Compound	Space group	Functional	Remark	Highest phonon wavenumber at q = 0 (without LO–TO splitting) [cm-1]
InGeBi	No. 8	DFT (PBEsol)	without LO-TO splitting	156
Nd2FeIrO6	P4/mmm	PET-OMat-S (machine-learned potential)	without LO-TO splitting	773
CsBaHgBi	F-43m	DFT (PBEsol)	without LO-TO splitting	80
SnIrTa	No. 216	DFT (LDA)	without LO-TO splitting	201